DFT results

When FeCo6 in C2/m, monoclinic is calculated with DFT-r2SCAN, the lowest plasma frequency of any direction is 7.39 eV, the highest plasma frequency of any direction is 7.56 eV, the plasma frequency along a is 7.56 eV, the plasma frequency along b is 7.39 eV, the plasma frequency along c is 7.44 eV and the root-mean-square Fermi velocity is 5.23 10⁵ m/s.